* SnN$_2$O$_6$ (P2$_1$): r2SCAN+rVV10 formation energy from the elements -0.8 eV/atom
* Ca$_4$MgZnGa$_2$ (R$\bar{3}$m): DFT-r2SCAN ρλ figure of merit along the worst transport axis 19.0 ×10⁻¹⁶ Ω m²
* BaGeO3 (P212121), N on O's site, site 4a at 0.21 0.29 0.95: r2SCAN with HSE06 band edges (remark: further charges may be stable) spectral width of the emission at T = 300 K (e⁻ capture, initial q = 0) 0.69 eV
* SrScAu (P4/nmm): DFT-r2SCAN ρλ figure of merit along the worst transport axis 47.8 ×10⁻¹⁶ Ω m², charge-current spin polarization P$_j$ -14 %
* (C$_{16}$H$_{17}$ONSe)(C$_{16}$H$_{17}$O$_2$N) (P1): G0W0 with spin-orbit coupling theoretical bandgap energy 4.6 eV
* ScZr3Be2B6 (P6/mmm), spin-orbit: if heavy: phonons alone in r2SCAN, at 300 K resistivity due to electron-phonon scattering at 300 K 14.26 micro-ohm cm, electron MFP at 300 K (r²SCAN, incl. SOC correction if any) 10.2 nm
* BaCrF5 (P212121): DFT-r2SCAN lowest zone-centre optical mode frequency 39 1/cm
* Sn$_3$As$_2$S$_6$ (P$\bar{3}$), conduction-band electrons: r2SCAN with spin–orbit coupling (remark: The undoped crystal's own electrons and holes change the coefficient by 10 μV/K or more up to 10¹⁹ per cm³ at 600 K and up to 10¹⁹ at 900 K, and the second set's often at heavier doping and lower temperature too. Those values, of which some even have their sign reversed, hang on the gap, and on giving electrons and holes the same relaxation time. r2SCAN usually makes a gap too narrow. HSE06 gives these bands a gap of 0.76 eV) Seebeck coefficient (1e+18 cm⁻³ doping, 900 K) 51 uV/K, Seebeck coefficient (1e+19 cm⁻³ doping, 900 K) -206 uV/K, Seebeck coefficient (1e+20 cm⁻³ doping, 900 K) -367 uV/K, Seebeck coefficient (1e+21 cm⁻³ doping, 900 K) -181 uV/K
* BaAg$_2$GeSe$_4$ (I222): r2SCAN+rVV10 elastic constant C$_{11}$ 96.5 GPa, elastic constant C$_{12}$ 44.5 GPa, elastic constant C$_{13}$ 31.6 GPa, elastic constant C$_{22}$ 51.2 GPa, elastic constant C$_{23}$ 24.9 GPa, elastic constant C$_{33}$ 49.0 GPa
* Cu$_3$InTe$_4$ (P$\bar{4}$m2): r2SCAN+rVV10 compression modulus 58 GPa
* Ba$_2$OF$_2$ (Ibam): DFT-r2SCAN electron effective mass along the b axis 0.55 m_0, electron effective mass along a 0.57 m_0, effective electron mass in the c direction 0.65 m_0
* Zn–Sn–O glass (20 at.% Zn, 20 at.% Sn and 60 at.% O), carbon in an interstitial position, mean over sites: DFT-r2SCAN (remark: the same calculation in HSE06 failed its lab check; a learned potential made the glass) (2+/4+) charge transition level above the VBM 1.25 eV, (0/2+) charge transition level above the VBM 1.77 eV
* Y$_2$RhPtGa$_4$ (Amm2): DFT-r2SCAN density of states at the Fermi level 0.49 per eV per atom
* SnWO4 (P21/c): DFT-r2SCAN O 2p orbital occupancy per atom 4.8, centroid of the occupied O 2p PDOS (E$_{VBM}$ = 0) -3.70 eV
* SrCe2O4 (P63/mmc): DFT-r2SCAN compression modulus 102 GPa
* Ti$_2$NbPd (Fm$\bar{3}$m), double counting: fixed, bands: pbesol, kelvin: 600: PBEsol+DMFT at 600 K with a fixed double counting percentage of magnetic-ion-derived states at the poorer edge of the DMFT gap E$_g$, reported as 0 if E$_g$ is zero or set by a wide band 0.00 %
* BeB$_2$Se$_4$ (I$\bar{4}$): r2SCAN+rVV10 formation energy from the elements -0.4 eV/atom
* La$_2$ScAlO$_6$ (P2$_1$/c), magnesium replacing scandium: r2SCAN with HSE06 band edges N$_{unpaired}$ (q = +1) 0.00, N$_{unpaired}$ (q = 0) 1, N$_{unpaired}$ (q = -1) 0.00
* NaCuF$_3$ (Pnma), (001) surface, 10.7 Å film: DFT-HSE06 (remark: doubtful: the cells may differ in a second way, such as a distortion that only some of them made, so their differences needn't come from the stated change) theoretical bandgap energy 4.0 eV
* BaSe$_2$ (C2/c), fluorine replacing selenium: r2SCAN+rVV10 with HSE06 band edges N$_{unpaired}$ (q = +1) 0.00, N$_{unpaired}$ (q = 0) 1, N$_{unpaired}$ (q = -1) 0.00
* C$_{46}$H$_{26}$Cl$_6$ (P$\bar{1}$): r2SCAN+rVV10 hole eff. mass (b direction) 0.080 m_0
* LaBiSb (Cmce): r2SCAN+rVV10 interband imaginary permittivity ε″ at 3 eV 15, interband imaginary permittivity ε″ at 5 eV 8.9
* Al$_2$GeSe (I$\bar{4}$2d), fluorine replacing selenium, in the growth that favours it most: r2SCAN with HSE06 band edges formation energy with the Fermi level at midgap 2.18 eV
* La8Te4SeS3 (R-3m): r2SCAN+rVV10 (remark: metallic, and in good metals electrons carry most of the heat) ratio of bulk modulus to shear modulus 2.02, v$_l$ 4.29 km/s, shear sound velocity 2.34 km/s, Debye sound velocity v$_D$ 2.62 km/s, Debye characteristic temperature 251 K, lower limit of lattice thermal conductivity 0.52 W m⁻¹ K⁻¹
* Au2AlBi (R-3m): DFT-r2SCAN unscreened Drude ħω_p 7.47 eV, lowest bare plasma energy over all polarisations 7.06 eV, lowest-energy plasmon 9.74 eV, −Re(ε)/Im(ε) at a wavelength of 633 nm 0.68, α$_s$ (opaque sample) 26 %, luminous transmittance of a 10 nm thick film 17 %
* NaPuWO$_4$(SeO$_4$) (I$\bar{4}$): DFT-r2SCAN ab-plane hole mass 16 m_0
* YSn2 (Cmmm): DFT-r2SCAN principal component of the electric field gradient at the yttrium site 1.76 ×10²¹ V/m², Y-site field-gradient asymmetry parameter 0.53
* Hg$_3$SnH$_4$ (P$\bar{1}$): DFT-r2SCAN ħω_p 5.47 eV, rms Fermi velocity ⟨v_F²⟩^(1/2) 12.8 ×10⁵ m/s, figure of merit ρ$_{0λ}$ 22.1 ×10⁻¹⁶ Ω m², lowest Drude plasma frequency 4.78 eV, max. plasma freq. 6.36 eV, ρλ product along the best axis 17.0 ×10⁻¹⁶ Ω m²
* TlI (Cmcm), (010) surface, Tl-terminated, with I beneath, from the bulk band edges: r2SCAN+rVV10 surface EA 2.9 eV [experiment: TlI (Cmcm): surface electron affinity = 3 eV]
* LaRh$_2$GaGe (I4mm), neutral lanthanum vacancy, 25-atom cell, from the pure elements: DFT-r2SCAN defect formation enthalpy ΔH$_f$ 4.2 eV
* BaMgGe (P2$_1$3), (110) surface, 10.2 Å film: HSE12s theoretical bandgap energy 0.5 eV
* K6Si2O7 (P21/c), Cl on O's site, site 4e at 0.43 0.66 0.63, in the growth that favours it most: r2SCAN with HSE06 band edges energy of formation for net charge 0 with the electron chemical potential at the VBM 2.98 eV, energy of formation for net charge -1 with the electron chemical potential at the VBM 7.37 eV